* Ba3Al2O5Cl2 (#199): r2SCAN formation energy -3.19 eV per atom
* wolframite NiWO4, (011) facet, outermost layer O, subsurface Ni: r2SCAN+U E_CBM − E_SS (lowest unoccupied surface state) 0.25 eV, directionally averaged tensile surface stress 0.5 N/m